Calculated properties

With r2SCAN, we obtain for Sc2Rh2Zn (Immm, #71) a density of states at the Fermi level of 0.52 per eV per atom.

Calculations on Ba3TiSe5 (I4/mcm, #140) with PBEsol yield a minimum optical phonon frequency ω_min at the Γ point (imaginary modes negative) of 41.52 cm^-1.

With r2SCAN, we obtain for K2PdO2 (Immm, #71) an E_hull of 0.0 meV per atom, a cohesive energy per atom of 3.48 eV atom⁻¹ and a mass density of 4.47 g/cm3. When K2PdO2 (Immm) is measured, the density is 4.436 g/cm³ (X-ray density, X-ray diffraction).

With r2SCAN, we obtain for KLaP4O12 (P2_1, #4) (remark: signs depend on the cell's orientation) a r32^ion of 0.92 pm/V, a r43^ion of 0.75 pm/V, a r12^ion of 0.20 pm/V, a r22^ion of 0.42 pm/V, a r41^ion of -0.06 pm/V and a r63^ion of 0.06 pm/V.

Calculations on Ca2Ir4GeAs3 (P-4m2, #115) with r2SCAN yield a volume-normalised absorption cross-section of a small spherical particle in water over 400–700 nm of 21 μm²/μm³ and a volume-normalised absorption cross-section of a small spherical particle in water over 700–1350 nm of 5.9 μm²/μm³.

Calculations on ScAlN2(010) [Pmc2_1] [wurtzite (10-10)] on top of ZrO2(001) [P4_2/nmc] with r2SCAN+rVV10 yield an ideal work of separation of 2.07 J m⁻², a shortest distance across the interface of 2.06 Å and a dipole potential step across the interface of -1.94 eV.

With PET-OMat-S (machine-learned potential), we obtain for Y4Hf3 (I4/mmm, #139) (+3% biaxial strain in the (001) plane, other dimensions held) an energy difference ΔE with respect to the unstrained lattice of 16.14 meV per atom and an average in-plane stress (tensile positive) of 2.974 GPa.

Calculations on C5H16N2O10P2 (P-1, #2) (at 2 GPa) with rVV10 yield a computed band-gap energy of 4.3 eV.